Calculated properties

## PtLiK<sub>3</sub>O<sub>4</sub> (C2/c)
DFT-HSE06 results
calculated band-gap energy: 1.53 eV

## Sc0.5Mg0.5S (Fm-3m), random alloy
DFT-r2SCAN results
alloy formation energy relative to the end members: 50.3 meV per atom
Ω (regular solution model): 0.403 eV per shared site
mass per unit volume: 3.13 g/cm³
relative volume of mixing ΔV<sub>mix</sub>/V<sub>Vegard</sub>: 0.4 %

## MnVAs<sub>2</sub> (Pnnm)
DFT-r2SCAN results
principal component of the electric field gradient at the vanadium site: -3.07 ×10²¹ V/m²
V-site field-gradient asymmetry parameter: 0.76
abs(C<sub>Q</sub>) for V: 3.86 MHz
V NQR frequency ν<sub>NQR</sub> (highest line): 0.776 MHz
principal component of the electric field gradient at the manganese site: -3.64 ×10²¹ V/m²
Mn-site field-gradient asymmetry parameter: 0.46

## InGa2Al3P6 (P-4m2), at 1.5 GPa
DFT-r2SCAN results
ΔV/V<sub>0</sub>: -1.691 %

## Pd<sub>7</sub>Ca<sub>3</sub>C<sub>2</sub> (R-3m)
PBEsol+DMFT at 600 K with a fixed double counting, paramagnetic results
paramagnetic DMFT band gap: 0.0 eV
DMFT mass enhancement: 1.02
linear specific-heat coefficient γ (DMFT, per f.u.): 6.4 mJ/(mol K²)
largest equal-time local moment ⟨m_z²⟩^(1/2) from dynamical mean-field theory (DMFT): 0.74 Bohr magnetons
largest screened local moment along one axis from paramagnetic DMFT: 0.00 Bohr magnetons

## AuPtSr<sub>2</sub> (P4/mmm)
DFT-r2SCAN results
ε<sub>2</sub> at 0.5 eV excluding the intraband (Drude) term: 24
ε<sub>2</sub> at 0.75 eV excluding the intraband (Drude) term: 7.6
ε<sub>2</sub> at 1 eV excluding the intraband (Drude) term: 4.8
ε<sub>2</sub> at 1.25 eV excluding the intraband (Drude) term: 5.4
ε<sub>2</sub> at 1.5 eV excluding the intraband (Drude) term: 13
ε<sub>2</sub> at 2 eV excluding the intraband (Drude) term: 14

## FeBi<sub>3</sub>O<sub>6</sub> (Cmc2<sub>1</sub>)
r2SCAN+U results
remark: has imaginary modes
wavenumber of the most imaginary phonon mode: -91 1/cm
highest lattice vibrational frequency: 650 1/cm
frequency of the highest longitudinal optical (LO) mode at the Γ point: 650 1/cm

## BaCrP<sub>2</sub>O<sub>8</sub> (C2/m), T = 600 K
r2SCAN+U results
ω at 50% κ<sub>ph</sub> accumulation (100 nm grains): 121 1/cm
ω at 90% κ<sub>ph</sub> accumulation (100 nm grains): 424 1/cm

## Bi<sub>8</sub>K<sub>2</sub>Se<sub>13</sub> (C2/m)
r2SCAN+rVV10 results
electron effective mass along b: 0.11 m_0
electron effective mass at 2° from the normal to the bc plane: 0.20 m_0
electron m* at 2° relative to the c axis: 1.4 m_0

## TiZr<sub>2</sub>Sc<sub>3</sub>N<sub>6</sub> (C2/m)
DFT-r2SCAN results
light transmittance τ<sub>v</sub> of a 10 nm layer: 84 %
spectral extent of optical hyperbolicity: 0.00 eV
⟨ε<sub>2</sub>^inter⟩ (800–2500 nm): 9.3

## WAlDyO<sub>6</sub> (Pna2<sub>1</sub>), temperature: 300
DFT-r2SCAN results
lattice thermal conductivity along the c axis at 300 K (BTE, r2SCAN): 8.71 W/m-K

## 6H-perovskite Ru<sub>2</sub>ZnBa<sub>3</sub>O<sub>9</sub>
DFT-r2SCAN results
abs(C<sub>Q</sub>) for Ru: 6.63 MHz
Ru NQR frequency ν<sub>NQR</sub> (highest line): 1.99 MHz

## Al<sub>3</sub>Cu<sub>2</sub>Ta (P4/mmm)
PET-OMat-S (machine-learned potential) results
remark: without LO-TO splitting
highest phonon wavenumber at q = 0 (without LO–TO splitting): 293 1/cm

## Pt<sub>3</sub>HfS<sub>8</sub> (P-3m1)
r2SCAN+D3(BJ) results
min. optical phonon freq. at Γ (imag. as negative): 21.55 1/cm

## ZrSiO<sub>4</sub>(100) grown on Al<sub>4</sub>C<sub>3</sub>(0001)
r2SCAN+rVV10 with HSE06 band edges results
valence band offset (ZrSiO<sub>4</sub> relative to Al<sub>4</sub>C<sub>3</sub>): -4.84 eV
conduction band offset (ZrSiO<sub>4</sub> relative to Al<sub>4</sub>C<sub>3</sub>): -0.496 eV

## MgScAlO4 (Imma)
DFT-HSE06 results
calculated band-gap energy: 6.02 eV

## lithium cyanamide (I4/mmm), substitutional Cd on the Li site
r2SCAN with HSE06 band edges results
zero-phonon line energy E<sub>ZPL</sub> for capture of a hole by the defect with charge -1: 2.85 eV
relaxation energy E<sub>rel</sub> (hole capture, initial charge -1): 1.43 eV
peak emission energy E<sub>em</sub> for hole capture at charge -1 (if radiative): 1.42 eV
emission FWHM at 300 K for hole capture in charge state -1: 0.70 eV

## ZnCr2Se4 (Fd-3m)
DFT-r2SCAN results
principal component of the electric field gradient at the zinc site: 0.00 ×10²¹ V/m²
principal component of the electric field gradient at the chromium site: -0.89 ×10²¹ V/m²
Cr-site field-gradient asymmetry parameter: 0.00
abs(C<sub>Q</sub>) for Cr: 3.23 MHz
Cr NQR frequency ν<sub>NQR</sub> (highest line): 1.62 MHz
principal component of the electric field gradient at the selenium site: 7.26 ×10²¹ V/m²

## Li4MnGeO6 (C2), temperature: 300
Boltzmann equation in the hybrid HSE06 results
remark: without scattering by spins
HSE06 lattice thermal conductivity κ<sub>lat</sub> at 300 K, averaged over x, y and z: 6.55 W/m-K
lattice contribution to the thermal conductivity at 300 K, minimized over direction (Boltzmann equation, HSE06 hybrid functional): 4.77 W/m-K
κ<sub>ph</sub> anisotropy ratio (max/min, 300 K, HSE06-BTE): 1.62

## Mn<sub>8</sub>Si<sub>2</sub>B<sub>3</sub> (Pmmn)
DFT-r2SCAN results
principal component of the electric field gradient at the silicon site: 3.75 ×10²¹ V/m²
Si-site field-gradient asymmetry parameter: 0.41

## AlGaSc<sub>2</sub>N<sub>4</sub> (P3m1)
DFT-PBEsol results
volume: 12.5 Å3/atom

## P3121 Te(10-10) on I41/amd ScPO4(100)
r2SCAN+rVV10 with HSE06 band edges results
valence band offset (Te relative to ScPO<sub>4</sub>): 3.84 eV
conduction band offset (Te relative to ScPO<sub>4</sub>): -2.46 eV

## PtNiGeSi (Pmm2), at 5 GPa
DFT-r2SCAN results
min. optical phonon freq. at Γ (imag. as negative): 131.8 1/cm

## PdZr<sub>2</sub>Sb<sub>3</sub> (P-4m2), neutral missing Sb atom (5-fold site), simulation box of 24 atoms
DFT-HSE06 results
average DOS within approximately ±0.4 eV of the Fermi level: 0.395 states/eV per atom

## Pu<sub>2</sub>PaRb<sub>2</sub>S<sub>6</sub> (C2/m)
r2SCAN+rVV10 results
nearest-neighbour Pa–S distance: 2.73 angstrom
nearest-neighbour Pu–S distance: 2.80 angstrom
nearest-neighbour Rb–S distance: 3.35 angstrom

## Nd2Fe15Al2 (R-3m), (01-12) surface
DFT-r2SCAN results
surface formation energy: 1.88 J/m2

## Ti2GaSi (P63/mmc)
DFT-PBEsol results
average DOS within approximately ±0.2 eV of the Fermi level: 0.610 states/eV per atom

## AuCa<sub>2</sub>SrBa (P4/mmm)
DFT-r2SCAN results
modulus of rigidity (G): 12.4 GPa
Young modulus: 31.3 GPa
Poisson's ratio (μ): 0.26
mass per unit volume: 3.82 g/cm³
K: 21.6 GPa
universal anisotropy index A^U: 0.29

## ZrAgNa<sub>2</sub>F<sub>8</sub> (Cmmm)
DFT-r2SCAN results
energy above hull (E<sub>hull</sub>): 53 meV per atom
atomisation energy per atom: 4.49 eV atom⁻¹
mass per unit volume: 3.74 g/cm³

## SnZrO<sub>4</sub> (C2/c)
DFT-r2SCAN results
single-axis rms displacement u<sub>rms</sub> (Zr, 0 K): 0.033 angstrom
single-axis rms displacement u<sub>rms</sub> (Sn, 0 K): 0.030 angstrom
single-axis rms displacement u<sub>rms</sub> (O, 0 K): 0.053 angstrom

## Bi<sub>10</sub>Ca<sub>11</sub> (I4/mmm)
r2SCAN+rVV10 results
magnetic moment: 0.00 Bohr magnetons per atom

## InZnAsSe (R3m), positive charge carriers (holes)
r2SCAN + spin-orbit coupling results
remark: The undoped crystal's own electrons and holes change the coefficient by 10 μV/K or more up to 10¹⁹ per cm³ at 900 K, and the second set's often at heavier doping and lower temperature too. Those values hang on the gap, and on giving electrons and holes the same relaxation time. r2SCAN usually makes a gap too narrow. HSE06 gives these bands a gap of 0.90 eV
maximum power factor divided by relaxation time at 300 K with a Seebeck coefficient magnitude of at least 100 μV/K: 3.6 ×10¹⁰ W/(m K² s)